DFT results

- Ni2Ru2Ir5 (P-1), 193Ir Mössbauer spectrum: DFT (r2SCAN) site-averaged isomer shift δ_IS (rel. to Ir metal) 0.61 mm/s